DFT results

We ran r²SCAN on rhombohedral Ba₃In₄O₉ [R-3] (on the lattice of Ba3Sc4O9) and found that its lowest zone-centre optic mode frequency (negative when imaginary) is -82.29 cm^-1, its ⟨ε_∞⟩ is 4.238, its polarization-averaged long-wavelength refractive index is 2.059 and its optical birefringence (extraordinary minus ordinary) is 0.045.

When orthorhombic Ta₃Mn₃Ir₃Al₂Tl [Imm2] (-0.75% biaxial strain in the (001) plane) is calculated with PET-OMat-S (machine-learned potential), the lowest zone-centre optic mode frequency (negative when imaginary) is 91.98 cm^-1.